Computed values

Q: What does DFT-r2SCAN give for Al<sub>2</sub>GaCuNi<sub>2</sub> (P-3m1)?
A: The volume of the unit cell is 72.72 Å³ and the number of atoms in the cell is 6.

Q: What does DFT-r2SCAN give for NaCuHfS3 (P21/m)?
A: The cell volume is 238.3 Å³ and the number of atoms in the cell is 12.

Task: estimate the r²SCAN+rVV10 result for Nb<sub>2</sub>Na<sub>3</sub>O<sub>4</sub> (P-3m1).
Answer: unit cell volume 112.3 Å³, number of atoms in the cell 9 and volume per atom 12.48 Å³

Q: What does DFT-r2SCAN give for Ga<sub>4</sub>Au<sub>3</sub>CuBa<sub>2</sub> (P-4m2)?
A: The cell volume V is 222.8 Å³ and the number of formula units Z is 1.